Simulation summary

Formula & Symmetry & System & Functional & Result \\
\hline
Sc6Co2Pt & Immm, #71 & - & r2SCAN meta-GGA & atomic volume 18.9 Å³ per atom \\
Ni2Bi3 & R-3c & - & r2SCAN meta-GGA & DOS(EF) (with SOC) 0.54 per eV per atom \\
Co2Mn3Ti(PO4)6 & P1, #1 & - & r2SCAN+U & ΔEf -2.32 eV/atom \\
Ba2Sn3O8 & C2/m & at 300 K & r2SCAN meta-GGA & a-axis lattice thermal conductivity 5.2 W m-1 K-1; lattice thermal conductivity along [010] 6.5 W m-1 K-1; lattice thermal conductivity along the c axis 8.0 W m-1 K-1 \\